According to r²SCAN+rVV10, Sn$_{5}$Sb$_{4}$Te (Immm, no. 71) has a reflectivity (450 nm) of 82 %, a reflectivity (550 nm) of 79 %, a reflectivity (633 nm) of 77 % and a reflectivity (650 nm) of 77 %.
At the r²SCAN+U+rVV10 level, RbCuMnBr$_{6}$ (C2, no. 5) shows an enthalpy of formation of -0.94 eV per atom.
At the r2SCAN level, SrRh(PO4)2 (C2/m) shows an energy above the convex hull of 28 meV/atom, an atomization energy per atom of 5.32 eV per atom and a theoretical density of 4.16 g cm⁻³.
At the PET-OMAD-S (machine-learned potential) level, Y$_{3}$Tl$_{3}$ZrTe$_{8}$ (R-3m, no. 166) shows a minimum optical phonon frequency ω$_{min}$ at the Γ point (imaginary modes negative) of 28.04 cm^-1.
At the MACE-MPA-0 (machine-learned potential) level, Sc$_{2}$HfLi (P4/mmm, no. 123) shows a bulk modulus B$_{0}$ of 40 GPa.
At the PET-MAD-S 1.6 (machine-learned potential) level, CaSiF6 (calcium fluosilicate) (No. 225) shows a bulk modulus B$_{0}$ of 70 GPa.
According to HSE06 with spin–orbit coupling, the In$_{0.1875}$Al$_{0.0625}$Ga$_{0.75}$As/In$_{0.125}$Ga$_{0.875}$As$_{0.75}$Sb$_{0.25}$ interface, pseudomorphic on GaAs(001) has a CBO (In$_{0.125}$Ga$_{0.875}$As$_{0.75}$Sb$_{0.25}$ relative to In$_{0.1875}$Al$_{0.0625}$Ga$_{0.75}$As) of 0.0559 eV, a VBO (In$_{0.1875}$Al$_{0.0625}$Ga$_{0.75}$As relative to In$_{0.125}$Ga$_{0.875}$As$_{0.75}$Sb$_{0.25}$) of -0.424 eV, a theoretical band gap E$_{g}$ of In$_{0.1875}$Al$_{0.0625}$Ga$_{0.75}$As of 1.12 eV and a theoretical band gap E$_{g}$ of In$_{0.125}$Ga$_{0.875}$As$_{0.75}$Sb$_{0.25}$ of 0.754 eV.
According to r2SCAN, Ba$_{3}$Zn$_{2}$Ge$_{4}$ (C2/m, no. 12) has an unscreened plasma frequency of 2.01 eV, a square root of the mean-square Fermi velocity of 4.54 ×10⁵ m/s, an electrical resistivity times electron MFP of 59.6 ×10⁻¹⁶ Ω m², a ħω_p,min of 1.07 eV, an ω$_{p}$,max of 2.59 eV and a resistivity–mean free path product along the best axis of 40.2 ×10⁻¹⁶ Ω m².
At the r²SCAN+rVV10 level, fluorite-type NiSi$_{2}$(111)/α2-Ti$_{3}$Al(0001) shows an ideal work of separation of 3.48 J/m², a shortest interfacial contact distance of 2.45 Å and a V$_{CPD}$ of 0.245 eV.
According to r2SCAN, YTi$_{2}$Pt$_{2}$ (I4/mmm, no. 139) has a zz component of the Y electric-field-gradient tensor in its principal axis system of 3.97 ×10²¹ V/m², an asymmetry parameter η of the Y EFG tensor of 0.00, a zz component of the Ti electric-field-gradient tensor in its principal axis system of 1.69 ×10²¹ V/m², an asymmetry parameter η of the Ti EFG tensor of 0.00, an abs(C$_{Q}$) for Ti of 10.1 MHz and a highest nuclear quadrupole resonance frequency of titanium of 2.17 MHz.
At the r²SCAN+U+rVV10 shifted to the HSE06 gap level, Ca$_{3}$NiCl$_{8}$ (R-3m, no. 166) shows a RI at 589 nm (polarization ⊥ c) of 1.76 and a real part of the refractive index for E ∥ c at 589 nm of 1.71.
According to r2SCAN, HfZrNb2Sn2 (I4mm) has an elastic stiffness constant C$_{11}$ of 154 GPa, an elastic stiffness constant C$_{12}$ of 135 GPa, an elastic stiffness constant C$_{13}$ of 94.3 GPa, an elastic stiffness constant C$_{33}$ of 245 GPa, an elastic stiffness constant C$_{44}$ of 46.3 GPa and an elastic stiffness constant C$_{66}$ of 128 GPa.
According to r²SCAN+U, HfVO$_{4}$ (I4$_{1}$md, no. 109) has an enthalpy of formation of -3.10 eV per atom.
According to r²SCAN+rVV10, HgCdTeSe (R3m, no. 160) has a lightness in the CIE L*a*b* color space of 64, a CIE 1976 a* coordinate of -3, a CIELAB b* of -1 and a CIELAB chroma C* of 4.
At the HSE06 level, Fe$_{6}$Co$_{3}$SiGe$_{2}$ (C2/m, no. 12) shows an enthalpy of formation of -0.24 eV per atom.
At the r2SCAN level, VWMn$_{4}$ (F-43m, no. 216) shows a volume scaling exponent of the magnetic moment of 3.53 and a bulk modulus (K) of 140 GPa.